| formula | space group | theory | mean atomic volume [Å3/atom] |
|---|---|---|---|
| HgSbP | P3m1 | optB88-vdW | 30.9 |